Computed values

Formula & Space group & Functional & Average net Bader charge per La atom [e] & Average net Bader charge per Sc atom [e] & Average net Bader charge per Pt atom [e] & Average net Bader charge per Ga atom [e] \\
\hline
tetragonal LaScPt2Ga & I-4m2, #119 & r²SCAN & 1.63 & 1.57 & -1.63 & 0.07 \\